Computed values

r2SCAN+rVV10 gives Rb<sub>2</sub>S<sub>5</sub>U<sub>2</sub> (space group Cmce) an average Bader charge of Rb of 0.81 e, an average Bader charge of U of 2.09 e and an average Bader charge of S of -1.16 e.
r²SCAN predicts that Co4ZnGa5 (space group P4/mmm) has a reflectance at 450 nm of 54 %, a reflectance at 550 nm of 55 %, a reflectance at 633 nm of 54 % and a reflectance at 650 nm of 55 %.
r2SCAN+rVV10 predicts that CdCl<sub>6</sub>GeRb<sub>2</sub> (space group Fm-3m) has a ΔE(VB1–VB2) of 1.62 eV.
r²SCAN gives Au<sub>3</sub>CsSi (space group C2/m) an E<sub>f</sub> of -0.32 eV atom⁻¹.
r²SCAN gives AuCa<sub>2</sub>P<sub>2</sub>Pd (space group P-6m2) a Ca-3d N(E<sub>F</sub>) per eV per Ca atom of 0.082, a Pd-4d N(E<sub>F</sub>) per eV per Pd atom of 0.20, an Au-5d N(E<sub>F</sub>) per eV per Au atom of 0.068 and a P-3p N(E<sub>F</sub>) per eV per P atom of 0.23.
r²SCAN gives HfMgN<sub>2</sub> (space group R-3m) (temperature: 600 K) a lattice thermal conductivity κ<sub>L</sub> of an individual 100 nm crystallite along the a axis of 7.2 W/m·K, a lattice thermal conductivity along the b axis within a single 100 nm grain of 7.2 W/m·K and a lattice thermal conductivity along the c axis within a single 100 nm grain of 3.2 W/m·K.
r2SCAN+rVV10 gives Se2IBr (space group C2/c) an in-plane electron effective mass of 0.17 mₑ, an electron density-of-states effective mass of 0.56 mₑ, an electron effective density of states (Nc) at room temperature of 1e+19 per cm³, a spacing of the two lowest CBs of 0.90 eV, a hole mass of 0.38 mₑ and a hole mass m<sub>h</sub> along the layers of 0.25 mₑ.
r²SCAN predicts that AgH<sub>6</sub>Rb<sub>2</sub>Rh (space group P-3m1) has a V/N of 16.4 Å³/atom.
r2SCAN+rVV10 predicts that As<sub>4</sub>Eu<sub>3</sub>Ga<sub>2</sub> (space group C2/c) has a V/N of 25.2 Å³/atom.
r2SCAN with HSE06 band edges gives Al on Si's site in GeSiO4 (space group P3121) (remark: further charges may be stable) a transition level ε(0/1-) measured from the VBM of 2.38 eV and a transition level ε(0/1-) measured down from the CBM of 4.12 eV.
r²SCAN predicts that AgPt<sub>8</sub>Rh<sub>2</sub> (space group C2/m) has a Rh-site μ<sub>spin</sub> magnitude (incl. SOC) of 0.77 μ_B, a Pt-site μ<sub>spin</sub> magnitude (incl. SOC) of 0.21 μ_B and a total spin moment M<sub>spin</sub> with spin–orbit coupling (SOC) of 3.14 μB per formula unit.
r2SCAN+rVV10 predicts that AgAl<sub>4</sub>InSe<sub>8</sub> (space group C2) has a m<sub>h</sub>* (19° from a*) of 1.9 mₑ, a m<sub>h</sub>* along b of 3.8 mₑ and a hole effective mass at 19 degrees from the crystallographic c direction of 3.9 mₑ.
r2SCAN with spin–orbit coupling gives MoN2 (space group P63/mmc) (remark: The undoped crystal's own electrons and holes change the coefficient by 10 μV/K or more up to 10¹⁸ per cm³ at 900 K, and the second set's often at heavier doping and lower temperature too. Those values hang on the gap, and on giving electrons and holes the same relaxation time. r2SCAN usually makes a gap too narrow. HSE06 gives these bands a gap of 1.50 eV) a S (undoped, τ ∝ 1/DOS, 600 K) of 856 μV/K and a S (undoped, τ ∝ 1/DOS, 900 K) of 589 μV/K.
r2SCAN+U gives CeYCl5 (space group P21/m) a V<sub>zz</sub> at the Y nucleus of -0.40 ×10²¹ V/m² and an EFG asymmetry (Y) of 0.67.
r2SCAN+U predicts that CrCuF<sub>6</sub>Rb (space group C2) has an electron effective mass along [010] of 39 mₑ and a conduction-band effective mass along a of 43 mₑ.
r2SCAN+U gives GaLiO<sub>8</sub>V<sub>4</sub> (space group I-4) an occupation n_2p per O atom of 5.0 and an occupied O 2p band centre relative to the VBM of -4.53 eV.